DFT results

r²SCAN run on FeRh7 (space group Fm-3m, No. 225) finished: total magnetic moment per formula unit = 0.00 μB
HSE run on Ba(IO3)2 (space group C2/c, No. 15) finished: total magnetic moment per formula unit = 0.00 μB
LDA+U run on MgGdPtGe2 (space group I-4m2) (remark: another spin order may be lower) finished: total magnetic moment per formula unit = 7.05 μB
rMS-RPBEl run on Cr2FeGaN (space group P4/mmm, No. 123) (remark: other calculations of this phase find no net moment) finished: total magnetic moment per formula unit = 3.74 μB
r²SCAN run on MoRu2 (space group P63/mmc, No. 194) finished: total magnetic moment per formula unit = 0.00 μB
r²SCAN run on double perovskite Sr2NiReO6 finished: total magnetic moment per formula unit = 3.0 μB
HSE run on HfZr2VN4 (space group Pmmm, No. 47) (remark: another spin order may be lower) finished: total magnetic moment per formula unit = 2.15 μB
r²SCAN run on Cs4Ag5O10 (space group P2/m, No. 10) finished: total magnetic moment per formula unit = 1.00 μB
r²SCAN run on stannite-type Cu2ZnGeTe4 finished: total magnetic moment per formula unit = 0.00 μB
HSE run on CaSe2O6 (space group P21/c, No. 14) finished: total magnetic moment per formula unit = 0.00 μB
r²SCAN run on MnNiAl2 (space group P4/mmm, No. 123) finished: total magnetic moment per formula unit = 2.87 μB
PBE+U run on Gd2AuGeSi2 (space group Fmmm, No. 69) finished: total magnetic moment per formula unit = 0.00 μB